chalcopyrite MgSnAs2, Al_Mg defect, in the growth that favours it most by r2SCAN+rVV10 with HSE06 band edges -> defect formation energy of the +1 charge state for EF at the valence band edge -0.54 eV, defect formation energy of the 0 charge state for EF at the valence band edge 0.75 eV
orthorhombic Fe3OF5 [#31] by r2SCAN+U -> asymptotic Curie temperature -509 K
orthorhombic In3S [#44] by r2SCAN (remark: doubtful) -> unit-cell parameter a 4.039 Å, lattice constant c 4.896 Å
tetragonal LaAgIn5 [#123], (100) slab, outermost layer LaAgIn2, subsurface 3 In and, on the other side, outermost layer 3 In, subsurface LaAgIn2 by r2SCAN -> averaged surface energy E_surf 0.67 J/m², average isotropic surface stress (positive = tensile) 1.5 N/m
tetragonal Sc2ZrPt9 [#123] by r2SCAN -> ωp 4.05 eV, RMS Fermi velocity 4.32 ×10⁵ m/s, resistivity–mean free path product (ρλ) 15.1 ×10⁻¹⁶ Ω m², minimum plasma energy ħω_p 3.97 eV, plasma frequency along the direction where it is highest 4.09 eV, resistivity–mean free path product along the best axis 14.7 ×10⁻¹⁶ Ω m²
tetragonal CaIrIn6 [#123] by r2SCAN -> enthalpy of formation -0.3 eV/atom
ScYN2 [P4/nmm] by LMBJ (remark: doubtful) -> me* 0.32 mₑ
orthorhombic Sr3Mg2In3 [#71] by r2SCAN -> ε′(633 nm) -7.9, optical dielectric constant (imaginary part, 633 nm) 18
Ti2Ta2Nb3 [C2/m] by r2SCAN -> D(EF) 1.56 per eV per atom
ZnTe(100) on a CuInTe2(001) substrate, fit 2 by r2SCAN+rVV10 -> shortest cross-interface distance d_min 2.57 Å
monoclinic ZrO2 [#14], F_O defect, site 4e at 0.43 0.17 0.66, in the growth that favours it most by r2SCAN with HSE06 band edges (remark: further charges may be stable) -> defect formation energy of the +1 charge state for EF at the valence band edge -4.31 eV, defect formation energy of the 0 charge state for EF at the valence band edge 0.49 eV
monoclinic Tl3Al13S21 [#8] by r2SCAN -> formation energy relative to the convex hull 0.0 meV/atom, E_coh 4.31 eV/atom, crystal density 3.15 g/cm3, formation energy E_f calculated with spin–orbit coupling (SOC) -1.186 eV/atom